Calculated properties

According to DFT (r2SCAN), Ba3(PSe4)(PO4) (P-1) has an isochoric heat capacity (50 K) of 110 J/(mol K), an isochoric heat capacity (100 K) of 181 J/(mol K), an isochoric heat capacity (200 K) of 238 J/(mol K), an isochoric heat capacity (298 K) of 268 J/(mol K), an isochoric heat capacity (600 K) of 303 J/(mol K) and an isochoric heat capacity (1000 K) of 316 J/(mol K).

According to DFT (r2SCAN), V<sub>2</sub>CoGa (P4/mmm) has an energy above hull of 67 meV/atom, a cohesive energy of 4.46 eV/atom, a states at Fermi level of 0.81 per eV per atom, an unenhanced Sommerfeld coefficient of 7.68 mJ/(mol K²) and a density of 7.52 g/cm³.

According to r²SCAN+rVV10, ordered Hg<sub>0.75</sub>Cd<sub>0.25</sub>S (I-42m) has an isochoric heat capacity (50 K) of 21.2 J/(mol K), an isochoric heat capacity (100 K) of 32.4 J/(mol K), an isochoric heat capacity (200 K) of 43.4 J/(mol K), an isochoric heat capacity (298 K) of 46.8 J/(mol K), an isochoric heat capacity (600 K) of 49.0 J/(mol K) and an isochoric heat capacity (1000 K) of 49.6 J/(mol K).

According to DFT-PBEsol, MoRh (P4/mmm) has a lowest optical phonon at the zone centre (negative if imaginary) of 153.4 cm⁻¹, a mean linear thermal expansion coefficient at 300 K of 7.147 10⁻⁶/K, a thermal expansion coefficient across the c axis at 300 K of 6.237 10⁻⁶/K, a thermal expansion coefficient along the c axis at 300 K of 8.968 10⁻⁶/K, a mean Grüneisen parameter at 300 K of 2.297 and a heat capacity at constant pressure at 300 K of 48.52 J/(mol K).

According to DFT (r2SCAN), La<sub>5</sub>AgZn<sub>2</sub> (Ibam) has an energy above hull of 43 meV/atom, a cohesive energy of 3.39 eV/atom, a states at Fermi level of 0.99 per eV per atom, an unenhanced Sommerfeld coefficient of 18.64 mJ/(mol K²) and a density of 6.42 g/cm³.

According to DFT (r2SCAN), Zr6CrBi2 (P-62m) has an energy above hull of 4 meV/atom, a cohesive energy of 4.97 eV/atom, a states at Fermi level of 0.67 per eV per atom, an unenhanced Sommerfeld coefficient of 14.22 mJ/(mol K²), a density of 8.22 g/cm³ and a formation energy with spin-orbit coupling of -0.263 eV/atom.

At the DFT (r2SCAN) level, Ca<sub>2</sub>TiRh<sub>5</sub>B<sub>2</sub> (P4/mbm) shows an energy above hull of 18 meV/atom, a cohesive energy of 5.51 eV/atom, a states at Fermi level of 0.29 per eV per atom, an unenhanced Sommerfeld coefficient of 6.8 mJ/(mol K²) and a density of 7.84 g/cm³.

At the DFT (r2SCAN) level, Ti<sub>3</sub>NiAl<sub>2</sub>N (Fd-3m) shows an isochoric heat capacity (50 K) of 12.6 J/(mol K), an isochoric heat capacity (100 K) of 57.4 J/(mol K), an isochoric heat capacity (200 K) of 119.0 J/(mol K), an isochoric heat capacity (298 K) of 144.9 J/(mol K), an isochoric heat capacity (600 K) of 165.9 J/(mol K) and an isochoric heat capacity (1000 K) of 171.5 J/(mol K).

According to r²SCAN+U, Ag<sub>3</sub>MnF<sub>8</sub> (R-3) has an isochoric heat capacity (50 K) of 86 J/(mol K), an isochoric heat capacity (100 K) of 154 J/(mol K), an isochoric heat capacity (200 K) of 229 J/(mol K), an isochoric heat capacity (298 K) of 260 J/(mol K), an isochoric heat capacity (600 K) of 288 J/(mol K) and an isochoric heat capacity (1000 K) of 295 J/(mol K).

At the r²SCAN+rVV10 level, a-(La<sub>2</sub>O<sub>3</sub>)<sub>0.13</sub>(B<sub>2</sub>O<sub>3</sub>)<sub>0.24</sub>(SiO<sub>2</sub>)<sub>0.1</sub>(MgO)<sub>0.53</sub> (remark: a learned potential made the glass) shows a vibrational entropy at 300 K of 2.00 k_B per atom and a zero-point energy of 92.0 meV/atom.

According to r²SCAN, harmonic, Ti3ZnC2 (P63/mmc) (element: Zn, at: M) has a ratio of the lowest phonon gap's upper edge to its lower (1 if there is no gap) by r2SCAN of 1.37, a zero-point energy by r2SCAN of 67.3 meV per atom, a vibrational entropy at 298 K by r2SCAN of 117.0 J/(mol K), a lowest phonon at M (negative if imaginary) by r2SCAN of 80 cm⁻¹, a mean frequency of Zn's vibrations by r2SCAN of 104 cm⁻¹ and a mean force constant of Zn by r2SCAN of 50 N/m.

According to DFT (r2SCAN), Sc<sub>2</sub>GaSn (P2<sub>1</sub>/m) has an energy above hull of 26 meV/atom, a cohesive energy of 4.22 eV/atom, a states at Fermi level of 0.67 per eV per atom, an unenhanced Sommerfeld coefficient of 6.36 mJ/(mol K²), a density of 5.30 g/cm³ and a formation energy with spin-orbit coupling of -0.683 eV/atom.

According to DFT (r2SCAN), TiCoBi (F-43m) has an isochoric heat capacity (50 K) of 18.0 J/(mol K), an isochoric heat capacity (100 K) of 43.2 J/(mol K), an isochoric heat capacity (200 K) of 63.9 J/(mol K), an isochoric heat capacity (298 K) of 69.6 J/(mol K), an isochoric heat capacity (600 K) of 73.5 J/(mol K) and an isochoric heat capacity (1000 K) of 74.4 J/(mol K).

At the DFT (r2SCAN) level, Ta<sub>10</sub>Ga<sub>6</sub>N (P-31m) shows a vibrational entropy (50 K) of 51 J/(mol K), a vibrational entropy (100 K) of 180 J/(mol K), a vibrational entropy (200 K) of 398 J/(mol K), a vibrational entropy (298 K) of 549 J/(mol K), a vibrational entropy (600 K) of 833 J/(mol K) and a vibrational entropy (1000 K) of 1047 J/(mol K).

According to r²SCAN, harmonic, MgHfAgB3 (P-3m1) (element: Ag) has a ratio of the lowest phonon gap's upper edge to its lower (1 if there is no gap) by r2SCAN of 1.23, a zero-point energy by r2SCAN of 74.3 meV per atom, a vibrational entropy at 298 K by r2SCAN of 121.8 J/(mol K), a mean frequency of Ag's vibrations by r2SCAN of 81 cm⁻¹, a mean force constant of Ag by r2SCAN of 47 N/m and a root-mean-square displacement of Ag along one axis at 0 K by r2SCAN of 0.0471 Å.

According to DFT (r2SCAN), ReTc (P-6m2) has an energy above hull of 2 meV/atom, a cohesive energy of 6.90 eV/atom, a states at Fermi level of 0.81 per eV per atom, an unenhanced Sommerfeld coefficient of 3.80 mJ/(mol K²), a density of 16.32 g/cm³ and a formation energy with spin-orbit coupling of 0.003 eV/atom.